First-principles data

BaLaCuTeSe2 (Cmcm); r2SCAN+rVV10; mean energy of the filled selenium 4p states measured from the valence band edge -2.34 eV
CsYTeSe (R3m, #160); r2SCAN+rVV10; mean energy of the filled tellurium 5p states measured from the valence band edge -1.48 eV; selenium 4p occupation number per atom 4.9; mean energy of the filled selenium 4p states measured from the valence band edge -2.04 eV
GaCr3S5 (P1, #1); r2SCAN; mean energy of the filled sulfur 3p states measured from the valence band edge -3.32 eV
LaAgSnSe3 (Cmcm, #63); r2SCAN+rVV10; mean energy of the filled tin 5s states measured from the valence band edge -5.72 eV; tin 5p occupation number per atom 1.6; selenium 4p occupation number per atom 4.6; mean energy of the filled selenium 4p states measured from the valence band edge -2.23 eV
Sn2Se3S (Pm); r2SCAN+rVV10; mean energy of the filled sulfur 3p states measured from the valence band edge -2.28 eV
double perovskite Cs2LiLuCl6; r2SCAN+rVV10; mean energy of the filled chlorine 3p states measured from the valence band edge -1.14 eV
RbAs2S4 (P-1, #2); r2SCAN+rVV10; mean energy of the filled sulfur 3p states measured from the valence band edge -2.63 eV
KTlMgBr6 (P-31c, #163); r2SCAN+rVV10; mean energy of the filled bromine 4p states measured from the valence band edge -1.10 eV
TlYSiS4 (P21/m); r2SCAN+rVV10; mean energy of the filled sulfur 3p states measured from the valence band edge -2.08 eV
CsDyMnCl6 (P312, #149); r2SCAN+U+rVV10; mean energy of the filled chlorine 3p states measured from the valence band edge -2.00 eV
NaAgPuSe3 (Cmcm, #63); r2SCAN+rVV10; mean energy of the filled selenium 4p states measured from the valence band edge -2.24 eV
Cs2LiScAs2 (Ibam, #72); r2SCAN+rVV10; mean energy of the filled arsenic 4p states measured from the valence band edge -1.25 eV
TlHgVCl4 (P21/m, #11); r2SCAN+U+rVV10; mean energy of the filled vanadium 3d states measured from the valence band edge -2.41 eV; chlorine 3p occupation number per atom 5.4; mean energy of the filled chlorine 3p states measured from the valence band edge -3.17 eV
Cs2SrSnBr6 (P4/mmm, #123); r2SCAN+rVV10; mean energy of the filled bromine 4p states measured from the valence band edge -3.16 eV
KY2AuTe4 (Cmcm, #63); r2SCAN+rVV10; mean energy of the filled tellurium 5s states measured from the valence band edge -11.06 eV; tellurium 5p occupation number per atom 4.7; mean energy of the filled tellurium 5p states measured from the valence band edge -2.49 eV
Na2CuAlAs2 (Ibam, #72); r2SCAN; mean energy of the filled arsenic 4p states measured from the valence band edge -2.95 eV
K4NpS5 (I4/m); r2SCAN+rVV10; mean energy of the filled sulfur 3p states measured from the valence band edge -1.32 eV
RbPbSnBr5 (C2/c); r2SCAN+rVV10; mean energy of the filled tin 5s states measured from the valence band edge -4.78 eV; tin 5p occupation number per atom 1.5; bromine 4p occupation number per atom 5.5; mean energy of the filled bromine 4p states measured from the valence band edge -1.94 eV
Cs2CaCe2S6 (C2/m, #12); r2SCAN+rVV10; mean energy of the filled sulfur 3p states measured from the valence band edge -1.01 eV
RbCaGaTe3 (Cmcm, #63); r2SCAN+rVV10; mean energy of the filled tellurium 5s states measured from the valence band edge -10.46 eV; tellurium 5p occupation number per atom 4.8; mean energy of the filled tellurium 5p states measured from the valence band edge -1.77 eV
KCaAcBr6 (P-31c, #163); r2SCAN+rVV10; mean energy of the filled bromine 4p states measured from the valence band edge -0.94 eV
CsPb2InCl8 (P-1, #2); r2SCAN+rVV10; mean energy of the filled indium 5s states measured from the valence band edge -6.33 eV; indium 5p occupation number per atom 1.4; chlorine 3p occupation number per atom 5.5; mean energy of the filled chlorine 3p states measured from the valence band edge -1.56 eV
SrLuAgS3 (C2/m, #12); r2SCAN; mean energy of the filled sulfur 3p states measured from the valence band edge -2.91 eV
As2Se2S (C2/m, #12); r2SCAN+rVV10; mean energy of the filled sulfur 3p states measured from the valence band edge -3.19 eV
PbCu2GeS4 (I-42m, #121); r2SCAN; mean energy of the filled germanium 4s states measured from the valence band edge -10.99 eV; germanium 4p occupation number per atom 2.2; sulfur 3p occupation number per atom 4.7; mean energy of the filled sulfur 3p states measured from the valence band edge -3.92 eV
RbHgPaCl6 (P-31c); r2SCAN+rVV10; mean energy of the filled protactinium 5f states measured from the valence band edge -2.92 eV; chlorine 3p occupation number per atom 5.3; mean energy of the filled chlorine 3p states measured from the valence band edge -3.17 eV
PtC8H12S4 (P-1, #2); r2SCAN+rVV10; mean energy of the filled sulfur 3p states measured from the valence band edge -3.70 eV
Sn2TeBr2 (R-3m); r2SCAN+rVV10; mean energy of the filled tellurium 5p states measured from the valence band edge -2.43 eV; bromine 4p occupation number per atom 5.3; mean energy of the filled bromine 4p states measured from the valence band edge -3.06 eV
Rb3InBr4 (I4/mmm); r2SCAN+rVV10; mean energy of the filled bromine 4p states measured from the valence band edge -2.27 eV
Rb3TlCl6 (P21/c, #14); r2SCAN+rVV10; mean energy of the filled chlorine 3p states measured from the valence band edge -0.91 eV
Rb2NaInCl6 (P21/c, #14); r2SCAN+rVV10; mean energy of the filled chlorine 3p states measured from the valence band edge -0.98 eV
CsBiSnBr6 (P312, #149); r2SCAN+rVV10; mean energy of the filled tin 5s states measured from the valence band edge -4.68 eV; tin 5p occupation number per atom 1.4; bromine 4p occupation number per atom 5.4; mean energy of the filled bromine 4p states measured from the valence band edge -2.06 eV